First-principles data

Within r2SCAN, a dilute As impurity in L12 Ni<sub>3</sub>Ge (remark: it replaces Ge; with a chemical potential of -0.98 eV for the replaced atom) is found to have a solution energy relative to the elemental solute of -0.60 eV.